First-principles data

According to r2SCAN+rVV10, cubic NiAlP (space group #216) has a cell volume of 159.2 Å³, a number of atoms in the cell of 12 and a volume per atom of 13.27 Å³.
At the EAM (force field) level, orthorhombic TiCoCu (space group #74) shows a cell volume (12 atoms) of 159.7 Å³.